Calculated properties

According to DFT-r2SCAN, Sr2CrMoO6 [Fm-3m] has a largest atomic moment of 2.19 μB, a magnetisation of 0.20 T, a size of the spin polarisation at Fermi level of 100 % and a lead of parallel spins over the best other order of 144 meV per magnetic atom.